Computed values

compound; symmetry; functional; remark; H2O dissociation barrier starting from the gas-phase molecule at the r2SCAN level [eV]
orthorhombic AlV4W3(001) slab; Pmmm; r²SCAN; on the VW side of (001), with the saddle 0.39 eV below the gas; 0.00